Computed values

[DFT-HSE06] rhombohedral AlLaO3, Si–Hf defect pair (Si_Al–Hf_Al): association energy for p-type limit, E_F = E_v (energy cost of separating the pair) = -0.03 eV, association energy for E_F = E_v + E_g/2 (energy cost of separating the pair) = -0.03 eV, association energy for n-type limit, E_F = E_c (energy cost of separating the pair) = -0.03 eV, association energy for neutral pair from neutral constituents (energy cost of separating the pair) = -0.03 eV